crystal; symmetry; functional; unit-cell volume [Å³]; number of formula units Z
P2TaOsO8; I-4, no. 82; PBE; 244.3; 2